{"formula": "intermetallic LiRhSn4", "sg": "I4/mcm", "xc": "r²SCAN+rVV10", "volume of the unit cell (Z = 4) [Å³]": 495.4}
{"formula": "InBP2", "sg": "R3m", "xc": "GGA-PBEsol", "volume of the unit cell (hexagonal axes, Z = 3) [Å³]": 214.4, "volume per atom [Å³]": 17.86}
{"formula": "intermetallic Fe2Co3PdNi2", "sg": "Pmmm", "xc": "MACE-MPA-0 (machine-learned potential)", "volume of the unit cell [Å³]": 95.31, "number of formula units Z": 1}
{"formula": "GaAl2BN4", "sg": "I-4", "xc": "PET-MAD-S 1.6 (machine-learned potential)", "volume of the unit cell [Å³]": 149.4, "number of formula units Z": 2, "volume per atom [Å³]": 9.339}
{"formula": "TiNbSi4 (titanium niobium silicide)", "sg": "F222", "xc": "SevenNet-0 (machine-learned potential)", "volume of the unit cell (Z = 4) [Å³]": 349.4, "volume per atom [Å³]": 14.56}
{"formula": "AgCuHgSe4Si", "sg": "I-4", "xc": "r²SCAN", "volume of the unit cell (Z = 2) [Å³]": 385.4, "volume per atom [Å³]": 24.09}
{"formula": "Cd2OS", "sg": "I-42d", "xc": "HSE06", "volume of the unit cell [Å³]": 325.0, "number of formula units Z": 4, "volume per atom [Å³]": 20.31}
{"formula": "CaCoMnGe2 (calcium cobalt manganese germanide)", "sg": "I-4m2", "xc": "GGA-PBEsol", "volume of the unit cell (10 atoms) [Å³]": 161.8, "volume per atom [Å³]": 16.18}
{"formula": "Ni2CuSn", "sg": "I-4m2", "xc": "GGA-PBEsol", "volume of the unit cell (8 atoms) [Å³]": 102.6}
{"formula": "ordered Mg0.25Zn0.75Se", "sg": "P-43m", "xc": "r²SCAN+D4", "volume of the unit cell [Å³]": 186.8, "number of atoms in the cell": 8, "volume per atom [Å³]": 23.34}
{"formula": "Pb3BiV3O12 (lead bismuth vanadium oxide)", "sg": "Cc", "xc": "SCAN", "volume of the unit cell (Z = 4) [Å³]": 1243}
{"formula": "rhombohedral GaLaO3", "sg": "R-3c", "xc": "AM05", "volume of the unit cell (hexagonal axes) [Å³]": 351.7, "number of formula units Z": 6}
{"formula": "intermetallic Ir2CuAl", "sg": "P4mm", "xc": "r²SCAN+rVV10", "volume of the unit cell [Å³]": 52.75, "number of formula units Z": 1}
{"formula": "intermetallic TaPt2Ni", "sg": "I-4m2", "xc": "r²SCAN", "volume of the unit cell [Å³]": 116.2, "number of formula units Z": 2}
{"formula": "Mn2O3", "sg": "Ibca", "xc": "r²SCAN+U", "volume of the unit cell [Å³]": 848.0, "number of formula units Z": 16}
{"formula": "Gd[B(OH)4](SO4)·2H2O", "sg": "P21/m", "xc": "r²SCAN+rVV10", "volume of the unit cell [Å³]": 378.0, "number of formula units Z": 2}
{"formula": "Ba2MgCd", "sg": "P4/mmm", "xc": "HSE06", "volume of the unit cell [Å³]": 162.8, "number of formula units Z": 1, "volume per atom [Å³]": 40.69}
{"formula": "Cu2MgSnTe4 (copper magnesium tin telluride)", "sg": "Pmn21", "xc": "r²SCAN+rVV10", "volume of the unit cell [Å³]": 472.3, "number of formula units Z": 2, "volume per atom [Å³]": 29.52}
{"formula": "Li2GaInI6", "sg": "Fm-3m", "xc": "PET-OMat-S (machine-learned potential)", "volume of the unit cell (40 atoms) [Å³]": 1684}
{"formula": "IrPt2Cu", "sg": "Pmmm", "xc": "r²SCAN", "volume of the unit cell [Å³]": 56.74, "number of atoms in the cell": 4, "volume per atom [Å³]": 14.19}
{"formula": "intermetallic CaZr2Ir2", "sg": "I4/mmm", "xc": "PET-OMat-S (machine-learned potential)", "volume of the unit cell (Z = 2) [Å³]": 226.9}
{"formula": "Sc3Au2Zn2Ge2", "sg": "Cm", "xc": "r²SCAN+SOC", "volume of the unit cell (Z = 2) [Å³]": 322.7}
{"formula": "intermetallic YbLuMg2", "sg": "Fm-3m", "xc": "r²SCAN", "volume of the unit cell [Å³]": 433.6, "number of atoms in the cell": 16}
{"formula": "MoNi9Sb2", "sg": "P4/mmm", "xc": "r²SCAN", "volume of the unit cell [Å³]": 147.6, "number of formula units Z": 1, "volume per atom [Å³]": 12.30}